Calculated properties

formula  space group  functional  result
SnHg₂TeSSe  P2₁, No. 4  r²SCAN  volume of the conventional unit cell (12 atoms) 391.6 Å³
Al2AsSb  Pmn21  PET-OMAD-S+D3(BJ) (machine-learned potential)  unit cell volume 200.2 Å³; number of formula units Z 2
Hf2TiSiO8  I-4m2  GGA-PBEsol  conventional cell volume (Z = 2) 272.0 Å³
CsLuCdBr6  P312  r²SCAN  cell volume V 363.5 Å³; number of formula units Z 1
Al3PAs2  Imm2  PET-OMat-S (machine-learned potential)  volume of the unit cell (Z = 2) 271.2 Å³; volume per atom 22.60 Å³
Ag₂S  P2₁2₁2₁, No. 19  r²SCAN  conventional cell volume (Z = 4) 219.5 Å³
CuAl₃O₆  R3̄, No. 148  r²SCAN  volume of the conventional unit cell (hexagonal axes) 525.0 Å³; number of formula units Z 6
MnFe₂B₄  Immm, No. 71  MACE-MPA-0 (machine-learned potential)  cell volume (Z = 2) 102.8 Å³
In₂TeSe  Cm, No. 8  MACE-MPA-0+D3(BJ) (machine-learned potential)  unit cell volume (24 atoms) 784.2 Å³; volume per atom 32.67 Å³
Hf5NbC3  P31m  optB86b-vdW  unit-cell volume (Z = 1) 142.1 Å³; volume per atom 15.78 Å³
YIn₄N₅  R3m, No. 160  r²SCAN  volume of the conventional unit cell (hexagonal axes) 933.0 Å³; number of formula units Z 6
AgAlS₂  P3m1, No. 156  GGA-PBEsol  cell volume 71.50 Å³; number of atoms in the cell 4; volume per atom 17.88 Å³